First-principles data

monoclinic CoBa<sub>2</sub>B<sub>2</sub>O<sub>6</sub> (space group #12)
functional: HSE06
remark: not the ground state
shortest interatomic distance: 1.373 Å

B-Ta<sub>2</sub>O<sub>5</sub>
functional: r²SCAN
shortest interatomic distance: 1.843 Å

monoclinic SnPtSc<sub>2</sub> (space group #11)
functional: r²SCAN
shortest interatomic distance: 2.759 Å

monoclinic Ba<sub>4</sub>GeBr<sub>4</sub> (space group #12)
functional: HSE06
shortest interatomic distance: 3.202 Å